DFT results

K4NiPd3O8 (space group C2/m) by r²SCAN+U shifted to the HSE06 gap -> static index of refraction (electronic only) 2.41, ε_inf 5.80, real refractive index (589 nm) 2.68, Δn(λ → ∞) 0.530, birefringence at a wavelength of 589 nm 0.939, direct-transition absorption onset at α = 1 × 10⁴ cm⁻¹ 1.96 eV
BaCaMg (space group Imma) by r²SCAN -> unscreened plasma frequency 2.55 eV, √⟨v_F²⟩ 3.26 ×10⁵ m/s, ρ0λ product 26.9 ×10⁻¹⁶ Ω m², lowest Drude plasma frequency 2.13 eV, largest principal plasma frequency 3.00 eV, ρ0λ along the best axis 21.6 ×10⁻¹⁶ Ω m²
Pr2Co2I (space group P63/mmc) by r²SCAN+rVV10 -> PDOS(EF) of praseodymium 5d orbitals per eV per atom of Pr 0.69, PDOS(EF) of cobalt 3d orbitals per eV per atom of Co 0.53, PDOS(EF) of iodine 5p orbitals per eV per atom of I 0.032
Fe4As2O9 (space group P321) by r²SCAN+U+rVV10 -> magnetization M 0.00 μ_B/atom
La16CuO16Se3S8 (space group Cm) by r²SCAN -> crystal density 5.56 g/cm^3, energy above the convex hull of competing phases 50 meV per atom, cohesive energy of the solid 6.37 eV per atom
Cu2ZnSiTeS3 (space group Cm), Pm(Cu) by r²SCAN with HSE06 band edges (remark: further charges may be stable) -> 300 K emission peak width (FWHM) for capture of a VBM hole by the +1 charge state 0.28 eV
HoAu2 (space group I4/mmm), (100) surface, 3.7 Å film by PBEsol+SOC (remark: doubtful) -> electronic DOS in a window of about ±0.2 eV centered on the Fermi energy 1.398 states/eV per atom
KB5O7(OH)2·H2O (space group P21/c), (001) face, outermost layer H, subsurface O (out of B2O), O2H (out of O3H), a half layer of O, O (out of O3H), B, B (out of BO), 2 B and O by r²SCAN+rVV10 -> outward relaxation of surface H atoms relative to the slab center -0.09 angstrom
ordered In0.75Al0.25P (space group P-43m), T = 300 K by r²SCAN -> cubic anharmonic force as a percentage of the harmonic force at classical thermal displacements 17, percent 4-phonon contribution to τ⁻¹ of heat-carrying phonons 17, percentage of κ_lat carried by phonon coherences 0.00
ordered MnI1.5Br1.5 (space group Pm) by HSE06 -> maximum absolute site-projected moment within Mn spheres 4.44 μ_B, maximum absolute site-projected moment within I spheres 0.30 μ_B
ordered Hf0.5Zr0.5Al (space group P4/mmm) by r²SCAN -> L* (CIELAB colour) 75, a* 2, yellowness (b*) 2, C* 2
Y3WB7 (space group Cmcm), (100) face, outermost layer Y3WB7, subsurface Y3WB7 by r²SCAN -> outward relaxation of surface Y atoms relative to the slab center 0.24 angstrom, outward relaxation of surface W atoms relative to the slab center -0.14 angstrom
Ag7Zn2 (space group P-62m) by r²SCAN (remark: metallic, and in good metals electrons carry most of the heat) -> ratio of bulk modulus to shear modulus 3.60, longitudinal wave speed cL 3.79 km s⁻¹, transverse elastic wave velocity vt 1.71 km s⁻¹, average sound speed v_avg 1.92 km s⁻¹, T_Debye 224 K, minimal lattice thermal conductivity (k_min) 0.62 W/(m·K)
SrLaCuTe2Se (space group Cmcm) by r²SCAN+rVV10 -> √⟨u_a²⟩ of Se at 298 K 0.099 angstrom, b-axis RMS displacement of Se at 298 K 0.100 angstrom, r.m.s. amplitude of thermal vibration of Se along the c-axis at T = 298 K 0.089 angstrom
Ag8Zn3Ga2 (space group C2/m) by r²SCAN -> reflectivity at 450 nm 68 %, reflectivity at 550 nm 72 %, reflectivity at 633 nm 72 %, reflectivity at 650 nm 72 %
ZnGeTeO6 (space group P312) by r²SCAN -> Froehlich coupling parameter of the electron polaron 1.49, electron-polaron binding energy Eb 92 meV, polaron mass for electrons 0.38 m0, hole–LO-phonon Fröhlich coupling αh 6.19, mean energy of the longitudinal polar phonons 61 meV
Sc6Ga2CO (space group Fm-3m) by r²SCAN -> unscreened plasma frequency 3.07 eV, √⟨v_F²⟩ 3.75 ×10⁵ m/s, ρ0λ product 19.7 ×10⁻¹⁶ Ω m²
BaAg2SnSe2S2 (space group C2) by r²SCAN+rVV10 -> bulk modulus K 40 GPa
Sr2ScSbO6 (space group I4/m), +1.6% isotropic strain within the (110) plane by PBEsol -> lowest zone-centre optic mode frequency (negative when imaginary) -52.13 cm⁻¹, ⟨ε∞⟩ 4.308, polarization-averaged long-wavelength refractive index 2.076
Mn11Pd21 (space group P4/mmm) by r²SCAN -> mean atomic volume 14.8 Å³/atom
aluminum nitride, under +1.12% shear between [0001] and [11-20] by PBEsol -> lowest zone-centre optic mode frequency (negative when imaginary) 235.4 cm⁻¹, ⟨ε∞⟩ 4.564, polarization-averaged long-wavelength refractive index 2.136 [measured: unstrained AlN (P63mc): electronic permittivity = 4.6, refractive index = 2.2]
EuTaO4 (space group P2/c) by r²SCAN -> magnetization M 0.00 μ_B/atom
KNa2BO3 (space group Pmmn), Si(B), growth conditions most conducive to defect formation by r²SCAN with HSE06 band edges -> defect formation energy ΔHD,q (q = +1, EF = EV) -0.56 eV, defect formation energy ΔHD,q (q = 0, EF = EV) 1.79 eV, defect formation energy ΔHD,q (q = -1, EF = EV) 5.73 eV
YZrIr (space group Pnma) by r²SCAN -> elastic stiffness constant C44 40.2 GPa, elastic stiffness constant C55 22.2 GPa, elastic stiffness constant C66 32.2 GPa
RuIn15Sb16 (space group I-4m2) by r²SCAN+rVV10 -> theoretical bandgap energy 0.00 eV
KCdAs (space group P4/nmm) by r²SCAN+rVV10 -> elastic stiffness constant C11 72.2 GPa, elastic stiffness constant C12 13.4 GPa, elastic stiffness constant C13 18.6 GPa, elastic stiffness constant C33 50.3 GPa, elastic stiffness constant C44 13.0 GPa, elastic stiffness constant C66 21.3 GPa
TaPt6Al (space group P4/mmm) by r²SCAN -> ε2 at 3 eV excluding the intraband (Drude) term 27, ε2 at 5 eV excluding the intraband (Drude) term 9.1
Ce2PuO6 (space group P-3m1) by r²SCAN -> valence-band effective DOS at 300 K 2.9e+20 per cm³, splitting between the top valence band and the next same-spin band 0.05 eV, splitting between the highest spin-up and highest spin-down valence states 1.36 eV
Sr8Au2N (space group C2/m) by r²SCAN+rVV10 -> unscreened plasma frequency 1.56 eV, √⟨v_F²⟩ 2.68 ×10⁵ m/s, ρ0λ product 58.5 ×10⁻¹⁶ Ω m², lowest Drude plasma frequency 1.36 eV, largest principal plasma frequency 1.76 eV, ρ0λ along the best axis 47.3 ×10⁻¹⁶ Ω m²
Sc3Rh2Ge4 (space group C2/m) by r²SCAN -> modulus of rigidity 55.5 GPa, Young's modulus of elasticity 144 GPa, ν 0.30, crystal density 6.65 g/cm^3, hydrostatic bulk modulus 114 GPa, elastic anisotropy (universal index) 0.71
Na2LiTlBr4 (space group Cmcm) by r²SCAN+rVV10 -> electron effective mass along [100] 0.74 m0, electron effective mass along [001] 1.1 m0, electron effective mass along b 3.5 m0
Cd4In2SiAs6 (space group P212121), no spin by r²SCAN+rVV10 -> crystal density 5.81 g/cm^3, cohesive energy of the solid 2.73 eV per atom